Computed values

crystal; space group; method; result; experiment
C14H12ClNO2; P-1; r²SCAN+rVV10; "energy above hull 210 meV/atom; cohesive energy 5.11 eV/atom; density 1.48 g/cm³"; -
Na2SrMnV2O8; P21/c; r²SCAN+U; "energy above hull 0.0 meV/atom; density 3.78 g/cm³"; -
AlPaGeO6; #163; r2SCAN; "energy above hull 6 meV/atom; cohesive energy 6.45 eV/atom; density 7.14 g/cm³; formation energy with spin-orbit coupling -3.034 eV/atom"; -
BaRu2Xe5F22; #69; r2SCAN; "energy above hull 0.0 meV/atom; cohesive energy 2.69 eV/atom; density 4.12 g/cm³; formation energy with spin-orbit coupling -1.564 eV/atom"; -
YSc3O6; #206; r2SCAN; "energy above hull 33 meV/atom; cohesive energy 7.15 eV/atom; density 4.21 g/cm³"; -
Lu(NH3)Cl3; P-1; r²SCAN+rVV10; "energy above hull 0.0 meV/atom; cohesive energy 4.11 eV/atom; density 3.52 g/cm³"; -
NiGa2MoO6; #15; r²SCAN+U; "energy above hull 62 meV/atom; density 5.77 g/cm³"; -
C7H6BFO3; #2; r²SCAN+rVV10; "energy above hull 277 meV/atom; cohesive energy 5.25 eV/atom; density 1.66 g/cm³"; -
LiBeP; #129; r2SCAN; "energy above hull 0.0 meV/atom; cohesive energy 3.59 eV/atom; density 1.99 g/cm³"; density 1.98 g/cm³ (anti-PbFCl type)
Rb3(SO4)F; #140; r2SCAN; "energy above hull 0.0 meV/atom; cohesive energy 4.17 eV/atom; density 3.79 g/cm³"; -
K2CdAu4S4; Ibam; r2SCAN; "energy above hull 0.0 meV/atom; cohesive energy 3.26 eV/atom; density 6.68 g/cm³; formation energy with spin-orbit coupling -0.681 eV/atom"; -
C18H9Cl3FeI2; #2; r²SCAN+rVV10; "energy above hull 361 meV/atom; cohesive energy 5.07 eV/atom; density 2.40 g/cm³; formation energy with spin-orbit coupling 0.134 eV/atom"; -